Computed values

## cobalt disilicide/H-terminated diamond(110) stack
r2SCAN results
interface energy: 1.36 J/m2